| Formula | Space group | System | Functional | Remark | Result |
|---|---|---|---|---|---|
| zinc-blende GaAs | F-43m | B on Ga's site next to Ga on As's site | hybrid DFT (HSE06) | B_Ga–Ga_As can rearrange into a lower defect | binding energy (positive if they attract) (Fermi level at the valence band's top) 0.54 eV; binding energy (positive if they attract) (Fermi level at mid-gap) 0.46 eV; binding energy (positive if they attract) (between neutral defects) 0.55 eV |
| wurtzite GaN | P63mc | C on Ga's site next to a vacancy of N | hybrid DFT (HSE06) | C_Ga–v_N can rearrange into a lower defect | binding energy (positive if they attract) (C_Ga(+1) + v_N(+3) → C_Ga–v_N(+4)) 1.16 eV; binding energy (positive if they attract) (C_Ga(+1) + v_N(+1) → C_Ga–v_N(+2)) 1.06 eV; binding energy (positive if they attract) (C_Ga(+1) + v_N(0) → C_Ga–v_N(+1)) 1.83 eV; binding energy (positive if they attract) (C_Ga(+1) + v_N(-1) → C_Ga–v_N(0)) 1.84 eV |
| zinc-blende CdTe | F-43m | As on Te's site next to a vacancy of Cd | hybrid DFT (HSE06) | As_Te–v_Cd(+2) can rearrange into a lower defect; As_Te–v_Cd can rearrange into a lower defect; the host may rearrange around As_Te(+1) | binding energy (positive if they attract) (As_Te(+1) + v_Cd(0) + h⁺ → As_Te–v_Cd(+2)) 1.92 eV |
| HfZrO4 (HZO) | No. 7 | O–O defect pair (O_i–O_i), ordered alloy | hybrid DFT (HSE06) | - | binding energy (positive if they attract) (between neutral defects) 0.15 eV |
| polar orthorhombic hafnium oxide | No. 29 | vacancy–H defect pair (V_Hf–H_i) | hybrid DFT (HSE06) | the host may rearrange around v_Hf–H_i(+2); a lower state of v_Hf–H_i(+2) may be missing; v_Hf(0) can rearrange into a lower defect; the host may rearrange around v_Hf(0); v_Hf can rearrange into a lower defect | binding energy (positive if they attract) (Fermi level at the host's own trapped hole's level) 1.64 eV |
| alpha-alumina | No. 167 | Mg–vacancy defect pair (Mg_Al–V_Al) | hybrid DFT (HSE06) | Mg_Al–v_Al(0) can rearrange into a lower defect; Mg_Al–v_Al can rearrange into a lower defect; v_Al can rearrange into a lower defect | binding energy (positive if they attract) (between neutral defects) 1.06 eV |
| rhombohedral lanthanum aluminate | - | N–Si defect pair (N_O–Si_Al) | hybrid DFT (HSE06) | - | binding energy (positive if they attract) (N_O(+3) + Si_Al(+1) → N_O–Si_Al(+4)) 0.06 eV; binding energy (positive if they attract) (N_O(0) + Si_Al(+1) → N_O–Si_Al(+1)) 0.26 eV; binding energy (positive if they attract) (N_O(-1) + Si_Al(+1) → N_O–Si_Al(0)) 0.49 eV |
| zinc-blende InP | F-43m | Si on In's site next to a vacancy of P | hybrid DFT (HSE06) | - | binding energy (positive if they attract) (Si_In(+1) + v_P(+2) → Si_In–v_P(+3)) -0.60 eV; binding energy (positive if they attract) (Si_In(+1) + v_P(+1) → Si_In–v_P(+2)) -0.53 eV; binding energy (positive if they attract) (Si_In(+1) + v_P(0) → Si_In–v_P(+1)) 0.00 eV; binding energy (positive if they attract) (Si_In(+1) + v_P(-1) → Si_In–v_P(0)) 0.18 eV |
| wurtzite aluminum nitride | - | O–Sc defect pair (O_N–Sc_Al) | hybrid DFT (HSE06) | - | binding energy (positive if they attract) (O_N(+1) + Sc_Al(0) → O_N–Sc_Al(+1)) 0.34 eV; binding energy (positive if they attract) (O_N(0) + Sc_Al(0) → O_N–Sc_Al(0)) 0.84 eV; binding energy (positive if they attract) (O_N(-1) + Sc_Al(0) → O_N–Sc_Al(-1)) 0.66 eV |
| diamond-cubic germanium | No. 227 | S–vacancy defect pair (S_Ge–V_Ge) | DFT (r2SCAN) | - | binding energy (positive if they attract) (S_Ge(+1) + v_Ge(-1) → S_Ge–v_Ge(0)) 2.03 eV; binding energy (positive if they attract) (S_Ge(+1) + v_Ge(-2) → S_Ge–v_Ge(-1)) 2.14 eV; binding energy (positive if they attract) (S_Ge(0) + v_Ge(-2) → S_Ge–v_Ge(-2)) 2.07 eV |
| β-gallium oxide | No. 12 | Be–Zr defect pair (Be_Ga–Zr_Ga) | PBE0 | - | binding energy (positive if they attract) (Be_Ga(0) + Zr_Ga(+1) → Be_Ga–Zr_Ga(+1)) 0.10 eV; binding energy (positive if they attract) (Be_Ga(-1) + Zr_Ga(+1) → Be_Ga–Zr_Ga(0)) 0.62 eV |
| MgO (magnesium oxide) | No. 225 | N–vacancy defect pair (N_O–V_O) | DFT (r2SCAN) | N_O–v_O(+5) may not be converged | binding energy (positive if they attract) (N_O(+3) + v_O(+2) → N_O–v_O(+5)) -1.02 eV |
| α-quartz silica | No. 154 | S–Cu defect pair (S_O–Cu_i) | DFT (r2SCAN) | S_O–Cu_i(+2) is lower with its parts further apart | binding energy (positive if they attract) (S_O(+1) + Cu_i(+1) → S_O–Cu_i(+2)) 0.26 eV |
| hexagonal lanthanum oxide | No. 164 | F–O defect pair (F_O–O_i) | DFT (r2SCAN) | the host may rearrange around F_O–O_i(+1) | binding energy (positive if they attract) (F_O(+1) + O_i(0) → F_O–O_i(+1)) -0.02 eV |
| B3 aluminum arsenide | - | Si–Te defect pair (Si_Al–Te_As) | DFT (r2SCAN) | - | binding energy (positive if they attract) (Si_Al(+1) + Te_As(+1) → Si_Al–Te_As(+2)) -0.55 eV |
| molybdenite (molybdenum disulfide) | No. 194 | N–Ti defect pair (N_S–Ti_Mo) | hybrid DFT (HSE06) | - | binding energy (positive if they attract) (N_S(0) + Ti_Mo(-1) → N_S–Ti_Mo(-1)) 0.31 eV; binding energy (positive if they attract) (N_S(-1) + Ti_Mo(-1) → N_S–Ti_Mo(-2)) -0.28 eV |
| baddeleyite (zirconia) | - | Ca–Mg defect pair (Ca_Zr–Mg_Zr) | PBE0 | the host may rearrange around Ca_Zr–Mg_Zr(-2) | binding energy (positive if they attract) (Ca_Zr(-2) + Mg_Zr(0) → Ca_Zr–Mg_Zr(-2)) 0.77 eV |
| cubic zinc telluride | - | P–vacancy defect pair (P_Te–V_Te) | hybrid DFT (HSE06) | P_Te–v_Te can rearrange into a lower defect; v_Te can rearrange into a lower defect | binding energy (positive if they attract) (Fermi level at the valence band's top) 0.69 eV; binding energy (positive if they attract) (Fermi level at mid-gap) 0.59 eV; binding energy (positive if they attract) (between neutral defects) 1.02 eV |
| diamond cubic silicon | - | Au–B defect pair (Au_Si–B_Si) | hybrid DFT (HSE06) | - | binding energy (positive if they attract) (Fermi level at the valence band's top) 0.56 eV; binding energy (positive if they attract) (Fermi level at mid-gap) -0.07 eV; binding energy (positive if they attract) (Fermi level at the conduction band's bottom) -0.52 eV; binding energy (positive if they attract) (between neutral defects) 0.49 eV |
| 3C-silicon carbide | - | Al–C defect pair (Al_Si–C_Si) | hybrid DFT (HSE06) | Al_Si(0) may not be converged | binding energy (positive if they attract) (Fermi level at the valence band's top) 0.25 eV; binding energy (positive if they attract) (between neutral defects) 0.22 eV |
| α-quartz germanium dioxide | No. 152 | Si–vacancy defect pair (Si_Ge–V_O) | hybrid DFT (HSE06) | - | binding energy (positive if they attract) (Fermi level at the conduction band's bottom) -1.02 eV; binding energy (positive if they attract) (between neutral defects) -1.02 eV |